Formula  Space group  Functional  Modulus of rigidity (Hill average) [GPa]  E_Hill [GPa]  Elastic stiffness c11 [GPa]  Elastic stiffness c12 [GPa]  Elastic stiffness c13 [GPa]  Elastic stiffness c33 [GPa]
TlLi2AsI6  R-3  MACE-MPA-0 (machine-learned potential)  5.88  14.86  25.14  7.80  5.31  13.10